First-principles data

According to DD-RSH-CAM, a vanadium interstitial in zircon-type ScVO4 (remark: further charges may be stable) has a no-phonon line energy for hole trapping by the defect in charge state +1 of 2.85 eV, a relaxation energy for hole capture in charge state +1 of 1.28 eV, an average phonon energy ⟨ħω⟩ for hole trapping at a defect of charge +1 of 72 meV, a classical hole capture barrier (q = +1) of 0.49 eV, a photoluminescence peak energy for radiative recombination of a valence-band hole with the defect in charge state +1 of 1.58 eV and a PL FWHM (300 K, hole capture, initial charge +1) of 0.76 eV. At the r2SCAN with HSE06 band edges level, Sb at the Sn position in Sn2O(SO4) (P-421c) (Wyck. 8e, frac. coords [0.01, 0.16, 0.13]) (remark: further charges may be stable) shows a no-phonon line energy for hole trapping by the defect in charge state -1 of 2.95 eV, a relaxation energy for hole capture in charge state -1 of 1.57 eV, an average phonon energy ⟨ħω⟩ for hole trapping at a defect of charge -1 of 39 meV, a classical hole capture barrier (q = -1) of 0.30 eV, a photoluminescence peak energy for radiative recombination of a valence-band hole with the defect in charge state -1 of 1.38 eV and a PL FWHM (300 K, hole capture, initial charge -1) of 0.73 eV. At the r2SCAN+rVV10 with HSE06 band edges level, a Mg vacancy in ordered Mg0.5Zn0.5Se (Pmn21) shows a ZPL of the conduction-band-to-defect transition (initial charge state -1) of 1.45 eV, a lattice relaxation energy for electron capture by the -1 charge state of 0.45 eV, an average vibrational quantum for electron capture by a centre of charge -1 of 27 meV, a lower-bound estimate of the Huang–Rhys parameter S for electron trapping in charge state -1 of 16.6, a classical barrier for nonradiative electron capture in the -1 charge state of 0.56 eV and a photoluminescence peak energy for radiative recombination of a conduction-band electron with the defect in charge state -1 of 1.00 eV. According to r2SCAN with HSE06 band edges, F at the O position in Sr3Al3Ge2SbO14 (P321) (2d position, fractional coordinates 1/3, 2/3, 0.82) has a no-phonon line energy for hole trapping by the defect in charge state -1 of 3.50 eV, a relaxation energy for hole capture in charge state -1 of 1.74 eV, an average phonon energy ⟨ħω⟩ for hole trapping at a defect of charge -1 of 48 meV, a lower limit of the Huang-Rhys parameter for hole capture at q = -1 of 36.6, a classical hole capture barrier (q = -1) of 0.44 eV and a photoluminescence peak energy for radiative recombination of a valence-band hole with the defect in charge state -1 of 1.76 eV. According to r2SCAN with HSE06 band edges, Nb on Hf's site in Sr6CaHf(BO3)6 (R-3) (remark: further charges may be stable) has a no-phonon line energy for hole trapping by the defect in charge state 0 of 3.43 eV, a relaxation energy for hole capture in charge state 0 of 1.20 eV, an average phonon energy ⟨ħω⟩ for hole trapping at a defect of charge 0 of 87 meV, a lower limit of the Huang-Rhys parameter for hole capture at q = 0 of 13.8 and a photoluminescence peak energy for radiative recombination of a valence-band hole with the defect in charge state 0 of 2.23 eV. According to r2SCAN+rVV10 with HSE06 band edges, N on O's site in Sn(IO3)4 (P-1) (site 2i at 0.21 0.06 0.2) has a ZPL of the conduction-band-to-defect transition (initial charge state 0) of 2.51 eV, a lattice relaxation energy for electron capture by the 0 charge state of 2.30 eV, an average vibrational quantum for electron capture by a centre of charge 0 of 45 meV and a classical barrier for nonradiative electron capture in the 0 charge state of 0.00 eV. According to r2SCAN with HSE06 band edges, Mg at the Na position in Na2PdO2 (Immm) (remark: further charges may be stable) has a no-phonon line energy for hole trapping by the defect in charge state 0 of 2.00 eV, a relaxation energy for hole capture in charge state 0 of 0.85 eV, an average phonon energy ⟨ħω⟩ for hole trapping at a defect of charge 0 of 55 meV, a lower limit of the Huang-Rhys parameter for hole capture at q = 0 of 15.6, a classical hole capture barrier (q = 0) of 0.39 eV and a photoluminescence peak energy for radiative recombination of a valence-band hole with the defect in charge state 0 of 1.15 eV. According to r2SCAN+rVV10 with HSE06 band edges, a Te vacancy in ordered Mg0.75Cd0.25Te (P-43m) has a no-phonon line energy for hole trapping by the defect in charge state +1 of 1.63 eV, a relaxation energy for hole capture in charge state +1 of 1.01 eV, an average phonon energy ⟨ħω⟩ for hole trapping at a defect of charge +1 of 13 meV, a lower limit of the Huang-Rhys parameter for hole capture at q = +1 of 78.1, a classical hole capture barrier (q = +1) of 0.09 eV and a photoluminescence peak energy for radiative recombination of a valence-band hole with the defect in charge state +1 of 0.62 eV. According to r2SCAN+rVV10 with HSE06 band edges, Nb vacancy in NbSe2Cl2 (P-1) (remark: further charges may be stable) has a no-phonon line energy for hole trapping by the defect in charge state -2 of 1.59 eV, a relaxation energy for hole capture in charge state -2 of 0.47 eV, an average phonon energy ⟨ħω⟩ for hole trapping at a defect of charge -2 of 12 meV, a lower limit of the Huang-Rhys parameter for hole capture at q = -2 of 38.2, a classical hole capture barrier (q = -2) of 0.68 eV and a photoluminescence peak energy for radiative recombination of a valence-band hole with the defect in charge state -2 of 1.13 eV. According to r2SCAN+rVV10 with HSE06 band edges, O at the As position in chalcopyrite-ordered In0.5Ga0.5As (remark: further charges may be stable) has a no-phonon line energy for hole trapping by the defect in charge state -1 of 0.59 eV, a relaxation energy for hole capture in charge state -1 of 0.27 eV, an average phonon energy ⟨ħω⟩ for hole trapping at a defect of charge -1 of 17 meV, a lower limit of the Huang-Rhys parameter for hole capture at q = -1 of 16.1, a classical hole capture barrier (q = -1) of 0.10 eV and a photoluminescence peak energy for radiative recombination of a valence-band hole with the defect in charge state -1 of 0.32 eV. At the r2SCAN with HSE06 band edges level, an Al vacancy in ordered Sc0.125Al0.875N (Cm) (Wyckoff site 2a, x = 0.51, y = 0, z = 0.01) (remark: further charges may be stable) shows a ZPL of the conduction-band-to-defect transition (initial charge state -2) of 2.35 eV, a lattice relaxation energy for electron capture by the -2 charge state of 0.73 eV, an average vibrational quantum for electron capture by a centre of charge -2 of 77 meV, a lower-bound estimate of the Huang–Rhys parameter S for electron trapping in charge state -2 of 9.5, a classical barrier for nonradiative electron capture in the -2 charge state of 0.91 eV and a photoluminescence peak energy for radiative recombination of a conduction-band electron with the defect in charge state -2 of 1.63 eV. According to r2SCAN with HSE06 band edges, Mn on Ge's site in TlAlGeS3 (P21/m) (remark: further charges may be stable) has a no-phonon line energy for hole trapping by the defect in charge state -2 of 0.71 eV, a relaxation energy for hole capture in charge state -2 of 0.35 eV, an average phonon energy ⟨ħω⟩ for hole trapping at a defect of charge -2 of 19 meV, a lower limit of the Huang-Rhys parameter for hole capture at q = -2 of 18.4, a classical hole capture barrier (q = -2) of 0.09 eV and a photoluminescence peak energy for radiative recombination of a valence-band hole with the defect in charge state -2 of 0.36 eV. According to r2SCAN with HSE06 band edges, an O interstitial in scheelite-type YVO4 has a no-phonon line energy for hole trapping by the defect in charge state -2 of 2.57 eV, a relaxation energy for hole capture in charge state -2 of 1.29 eV, an average phonon energy ⟨ħω⟩ for hole trapping at a defect of charge -2 of 35 meV, a lower limit of the Huang-Rhys parameter for hole capture at q = -2 of 36.4, a classical hole capture barrier (q = -2) of 0.32 eV and a photoluminescence peak energy for radiative recombination of a valence-band hole with the defect in charge state -2 of 1.28 eV. At the r2SCAN with HSE06 band edges level, H in an interstitial position in baddeleyite-type TiO2 (remark: further charges may be stable) shows a no-phonon line energy for hole trapping by the defect in charge state 0 of 3.44 eV, a relaxation energy for hole capture in charge state 0 of 0.42 eV, an average phonon energy ⟨ħω⟩ for hole trapping at a defect of charge 0 of 81 meV, a lower limit of the Huang-Rhys parameter for hole capture at q = 0 of 5.2, a classical hole capture barrier (q = 0) of 5.36 eV and a photoluminescence peak energy for radiative recombination of a valence-band hole with the defect in charge state 0 of 3.02 eV. According to r2SCAN with HSE06 band edges, Nb on W's site in HfW2O8 (P213) (site 4a at 0.85 0.85 0.85) (remark: further charges may be stable) has a ZPL of the conduction-band-to-defect transition (initial charge state 0) of 3.99 eV, a lattice relaxation energy for electron capture by the 0 charge state of 1.16 eV, an average vibrational quantum for electron capture by a centre of charge 0 of 79 meV, a lower-bound estimate of the Huang–Rhys parameter S for electron trapping in charge state 0 of 14.7, a classical barrier for nonradiative electron capture in the 0 charge state of 1.71 eV and a photoluminescence peak energy for radiative recombination of a conduction-band electron with the defect in charge state 0 of 2.82 eV. According to r2SCAN+rVV10 with HSE06 band edges, Sn at the As position in monoclinic As2Te3 (4i site at (0.29, 0, 0.86)) has a no-phonon line energy for hole trapping by the defect in charge state -1 of 0.46 eV, a relaxation energy for hole capture in charge state -1 of 0.09 eV, a photoluminescence peak energy for radiative recombination of a valence-band hole with the defect in charge state -1 of 0.37 eV and a PL FWHM (300 K, hole capture, initial charge -1) of 0.16 eV.